Calculated properties

Calculations on Ti4SnTe8 in R-3m with r2SCAN meta-GGA yield a molecular-field ordering temperature of 288 K, a ΘCW of 286 K and a spin-wave bandwidth of 406 meV.